Calculated properties

beryllium aluminum oxide in Pnma; r2SCAN (on a learned potential's structures, which DFT didn't relax again where its forces were small, with any size correction from that potential's own relaxations); copper interstitial migration energy along the most favorable pathway 1.12 eV